Formula  Space group  Case  Theory  Remark  Result
NiSi<sub>2</sub>/InAlP<sub>2</sub>(001)  -  -  r2SCAN with HSE06 band edges  this method failed a lab check: a barrier's change between two contacts on one III–V crystal; this method failed a lab check: a barrier's change between two nitrides or other such compounds on Si or Ge  Schottky barrier height for electrons 1.22 eV; Schottky barrier height for holes 1.01 eV
orthorhombic LaNbRh<sub>2</sub>Sb<sub>2</sub>  Pmn2<sub>1</sub>  -  r2SCAN  -  EFG V<sub>zz</sub> (La) -6.45 ×10²¹ V/m²; La-site field-gradient asymmetry parameter 0.80; La NQCC (absolute value) 32.1 MHz; highest La NQR frequency 6.42 MHz; EFG V<sub>zz</sub> (Nb) 1.79 ×10²¹ V/m²; Nb-site field-gradient asymmetry parameter 0.68
orthorhombic La<sub>2</sub>SnAs  Cmcm  -  r2SCAN+rVV10  -  calculated bandgap energy 0.0 eV
cubic ThFe<sub>4</sub>As<sub>12</sub>  Im-3  -  r2SCAN  -  average atomic basin volume of thorium from Bader analysis 20.5 Å3; average atomic basin volume of iron from Bader analysis 11.0 Å3; average atomic basin volume of arsenic from Bader analysis 18.2 Å3
monoclinic Ca<sub>2</sub>GaSbO<sub>6</sub>  P2<sub>1</sub>/c  -  r2SCAN  -  wavenumber of the most intense infrared band 395 cm⁻¹; intensity of the strongest IR band 832 km/mol; ΣI_IR 7558 km/mol; largest ω<sub>LO</sub> among the polar modes 744 cm⁻¹
tetragonal LaAgIn<sub>3</sub>  I4mm  -  BEEF-vdW  -  average volume per atom 27 Å^3/atom
Fr2KYCl6  Fm-3m  -  r2SCAN+rVV10  -  ⟨q<sub>Bader</sub>⟩(Fr) 0.90 e; ⟨q<sub>Bader</sub>⟩(K) 0.84 e; ⟨q<sub>Bader</sub>⟩(Y) 2.17 e; ⟨q<sub>Bader</sub>⟩(Cl) -0.80 e
rhombohedral NaScO<sub>2</sub>(0001) deposited on orthorhombic YFeO<sub>3</sub>(110)  -  -  r2SCAN+rVV10  -  interface separation energy 1.47 J m⁻²; shortest interatomic distance across the interface 2.22 Å; interfacial dipole shift -4.97 eV
trigonal HfAl<sub>4</sub>C<sub>4</sub>  P-3m1  single nitrogen impurity atom  r2SCAN  -  solution energy of N on the C site -3.43 eV; enthalpy of solution of N substituting for C at the solubility limit -0.55 eV; volume change per N atom substituting for C -3.7 Å3
monoclinic BaCo<sub>2</sub>Sn<sub>2</sub>O<sub>7</sub>  C2/m  -  r2SCAN  -  asymptotic Curie temperature -117 K
cubic NiAl(110) deposited on monoclinic In<sub>6</sub>S<sub>7</sub>(100)  -  -  r2SCAN+rVV10  this method failed a lab check: work of separation  interface separation energy 1.41 J m⁻²
monoclinic Cu<sub>2</sub>CdGeTe<sub>3</sub>S  Cm  negative charge carriers (e⁻)  HSE06 + SOC  -  Seebeck coefficient S at T = 300 K and doping concentration 1e+18 cm⁻³ -324 uV/K; Seebeck coefficient S at T = 300 K and doping concentration 1e+19 cm⁻³ -155 uV/K; Seebeck coefficient S at T = 300 K and doping concentration 1e+20 cm⁻³ -51 uV/K
moissanite-6H (SiC)  -  holes  PBEsol on HSE06 bands + SOC  -  300 K charge-carrier drift mobility parallel to the a-axis 140 cm² V⁻¹ s⁻¹; drift mobility along the c axis at 300 K 110 cm² V⁻¹ s⁻¹
Fr2PuCl6  P-3m1  -  HSE06  -  calculated bandgap energy 2.9 eV
hexagonal Ba<sub>3</sub>LaRuIrO<sub>9</sub>  P6<sub>3</sub>mc  at 300 K  r2SCAN  -  frequency at which the normalised accumulated lattice thermal conductivity reaches 50% 53 cm⁻¹; frequency at which the normalised accumulated lattice thermal conductivity reaches 90% 243 cm⁻¹
trigonal SnPb<sub>3</sub>CGe<sub>3</sub>  P3m1  -  HSE06  -  lowest optical-branch frequency at the BZ center (negative for an imaginary mode) 25.40 cm⁻¹
rhombohedral EuOF  -  -  r2SCAN and HSE06  -  clamped-ion dielectric permittivity ε(∞) 3.32; ε<sub>ion</sub> 7.85; refraction index 1.82; birefringence Δn 0.062; optical reflectivity at photon energies below E<sub>g</sub> 0.085; electronic contribution to the polarizability 4.39 Å³ per formula unit
tetragonal AcAl<sub>2</sub>AmO<sub>6</sub>  P4<sub>2</sub>/ncm  -  r2SCAN  -  average volume per atom 11 Å^3/atom
BiTe2  C2/m  -  r2SCAN shifted to the HSE06 gap + SOC  -  calculated absorption onset relative to the band gap 0.14 eV; energy at which direct absorption first reaches 10 per micrometre 0.88 eV; α<sub>dir</sub>(589 nm) 61 per μm; ideal solar cell efficiency for a 0.5 μm thick absorber with direct absorption only 2.1 %
tetragonal TiPdCuAu  I-4m2  -  r2SCAN  -  formation enthalpy -0.4 eV atom⁻¹
tetragonal EuHI  P4/nmm  -  r2SCAN+rVV10  -  formation energy relative to the convex hull 0.0 meV atom⁻¹; cohesive energy per atom 3.41 eV atom⁻¹; mass density 6.30 g/cm^3; formation energy E<sub>f</sub> calculated with spin–orbit coupling (SOC) -1.335 eV atom⁻¹
monoclinic Al<sub>2</sub>CN  Pm  -  r2SCAN  -  average volume per atom 11 Å^3/atom
Sn2P2Se6  P21/c  (001) surface, ending in Se over Sn  r2SCAN+rVV10  -  outward displacement of the outermost Se atoms relative to the slab centre 0.12 Å
monoclinic AgAu<sub>2</sub>TeSe<sub>3</sub>I  Cm  -  r2SCAN  -  mass density 7.047 g/cm^3; mean nearest-neighbor separation 2.555 Å; lattice parameter a 9.935 Å; b-axis length 8.450 Å; c lattice constant 5.637 Å; conventional unit cell angle β 98.48 deg